Computed values

* SrZr3N4 (R-3m, rhombohedral): DFT-r2SCAN unit cell volume (hexagonal axes, Z = 3) 317.3 Å³
* MnScTiO5 (P2_1/c, monoclinic): r2SCAN+U volume of the conventional unit cell (Z = 4) 386.2 Å³, volume per atom 12.07 Å³